According to HSE06, half-Heusler NbIrSn has a calculated direct band gap of 1.81 eV, a calculated band gap including spin-orbit coupling of 1.24 eV and a calculated direct gap E$_g$,dir with spin-orbit coupling included of 1.79 eV.
According to HSE06, W$_3$MoTe$_8$ (space group P6$_3$/mmc, #194) has a calculated direct band gap of 1.44 eV, a D$_{calc}$ of 8.51 g/cm³ and a ΔE vs. competing phases of 22 meV per atom.